r2SCAN predicts that Ba4InNbO8 (Cmmm) has a Nb NQCC (absolute value) of 8.96 MHz and a Nb NQR frequency ν_NQR (highest line) of 1.45 MHz.
r2SCAN gives MgW6O12 (R3) (temperature: 300) a c-axis lattice thermal conductivity at 300 K from the Boltzmann transport equation with r2SCAN of 15.21 W/(m·K).
r2SCAN with HSE06 band edges gives a vanadium-for-silicon substitution in silicon pyrophosphate (P63/m) (in the growth that favours it most) a formation energy (charge -1, Fermi level at VBM) of 4.53 eV, a formation energy (charge -2, Fermi level at VBM) of 11.38 eV and a formation energy (charge -3, Fermi level at VBM) of 19.19 eV.
r2SCAN+U gives PbNiF6 (R-3) a magnetic moment per atom of 0.00 μB per atom.
r2SCAN+rVV10 predicts that Nd3AgSiSe7 (P63) has a C11 of 105 GPa, a C12 of 36.2 GPa, a C13 of 44.9 GPa, a C33 of 109 GPa and a C44 of 31.5 GPa.
r2SCAN+rVV10 gives RbSrCl3 (Pnma) a B/G of 2.63, a longitudinal wave velocity of 3.46 km/s, a speed of sound (transverse waves) of 1.74 km/s, a mean acoustic wave velocity of 1.95 km/s, a Θ_D of 182 K and an amorphous limit of the lattice thermal conductivity of 0.38 W/(m·K).
r2SCAN gives Yb2PdGe6 (Cmce) a partial DOS of Yb 5d states at E_F per eV and Yb atom of 0.27, a partial DOS of Yb 4f states at E_F per eV and Yb atom of 1.67, a partial DOS of Pd 4d states at E_F per eV and Pd atom of 0.16, a partial DOS of Ge 4s states at E_F per eV and Ge atom of 0.017 and a partial DOS of Ge 4p states at E_F per eV and Ge atom of 0.22.
r2SCAN predicts that Y4AlS3 (Cmmm) has a shear modulus G of 49.4 GPa, a Young's modulus (Y) of 123 GPa, a lateral contraction ratio ν of 0.24, a density of 4.38 g/cm^3, a B of 78.7 GPa and a universal anisotropy index A^U of 1.0.
r2SCAN predicts that orthorhombic Gd2TiO5 has a gravimetric heat capacity at constant volume (298 K) of 0.353 kJ/(kg K).
HSE06 predicts that F-43m CuI(100) on I-42d CuInTe2(001), fit 3 (remark: not checked against measurements) has a valence band lineup (CuI measured from CuInTe2) of -0.05 eV and a conduction band lineup (CuI measured from CuInTe2) of 1.67 eV.
r2SCAN predicts that LaScIr2Al (I-4m2) has an enthalpy of formation of -0.94 eV per atom.
r2SCAN gives Ca2Cu17 (R-3m) a shear modulus G of 50 GPa and a Young's modulus (Y) of 130 GPa.